| Formula | Space group | Method | Luminous transmittance of a 10 nm thick film [%] | Spectral width of the indefinite-permittivity range [eV] | Mean ε2 over 800–2500 nm (interband only, no Drude term) |
|---|---|---|---|---|---|
| Rb2LaNb2O7 | Cmcm | DFT-r2SCAN | 95 | 0.96 | 0.70 |